Simulation summary

AsPS4 [P-1] | r2SCAN+rVV10 | electron mass (at 9° from the normal to the bc plane): 2.5 m_e | electron mass (at 9° from b): 2.9 m_e | electron mass (along c): 8.6 m_e
Ca(SH)Cl [C2/m] | r2SCAN+rVV10 | electron mass (at 5° from c): 0.71 m_e | electron mass (along b): 1.1 m_e | electron mass (at 5° from the normal to the bc plane): 1.2 m_e
Al2Np2O5 [P4/mmm] | r2SCAN | electron mass (in the ab plane): 7.4 m_e | electron mass (along c): 6.5 m_e
Tl2VBr2Cl4 [Immm] | r2SCAN+U+rVV10 | electron mass (along b): 1.8 m_e | electron mass (along a): 2.8 m_e | electron mass (along c): 45 m_e
Sr2ErBiO6 [P21/c] | r2SCAN | electron mass (along b): 0.60 m_e | electron mass (at 12° from the normal to the ab plane): 0.62 m_e | electron mass (at 12° from a): 0.70 m_e
CrSbO4 (chromium antimonate) [P21/c] | r2SCAN+U | electron mass (at 8° from the normal to the bc plane): 0.50 m_e | electron mass (at 8° from c): 0.55 m_e | electron mass (along b): 0.66 m_e
K2PaCl6 [C2/m] | r2SCAN+rVV10 | electron mass (along b): 11 m_e | electron mass (at 3° from the normal to the ab plane): 14 m_e | electron mass (at 3° from a): 19 m_e
Li4SrSb2 [R-3m] | r2SCAN | electron mass (in the ab plane): 0.51 m_e | electron mass (along c): 0.28 m_e
Rb2NaI3 [Immm] | r2SCAN+rVV10 | electron mass (along a): 0.33 m_e | electron mass (along b): 0.34 m_e | electron mass (along c): 0.34 m_e
YbSi2O2N2 [P1] | r2SCAN | electron mass (at 17° from [110]): 0.59 m_e | electron mass (at 12° from [1−10]): 0.61 m_e | electron mass (at 15° from the normal to the ab plane): 0.63 m_e
K3LiPu2O9 [P-3m1] | r2SCAN | electron mass (in the ab plane): 2.8 m_e | electron mass (along c): 36 m_e
CaPb2O2Cl2 [C2/m] | r2SCAN+rVV10 | electron mass (at 6° from a): 0.36 m_e | electron mass (along b): 0.53 m_e | electron mass (at 6° from the normal to the ab plane): 0.99 m_e
Na2AgInBr6 [R3] | r2SCAN+rVV10 | electron mass (in the ab plane): 0.46 m_e | electron mass (along c): 0.37 m_e
Li2AgP4O12 [P-1] | r2SCAN | electron mass (at 19° from [101]): 45 m_e
C2H4O [P21/c] | r2SCAN+rVV10 | electron mass (at 10° from the normal to the bc plane): 0.62 m_e | electron mass (at 10° from c): 1.0 m_e | electron mass (along b): 1.1 m_e
Rb2LiPa2Se6 [C2/m] | r2SCAN+rVV10 | electron mass (along b): 4.0 m_e | electron mass (along a): 6.8 m_e